Computed values

* Hf2Mn3Fe (P63/mmc): r2SCAN meta-GGA net magnetic moment μ 0.69 μ_B/atom
* NaAl5Ge (#129): r²SCAN+rVV10 net magnetic moment μ 0.00 μ_B/atom
* La2Th (P63mc): r2SCAN meta-GGA net magnetic moment μ 0.00 μ_B/atom
* Tl3AsSe3 (#160): r2SCAN meta-GGA net magnetic moment μ 0.00 μ_B/atom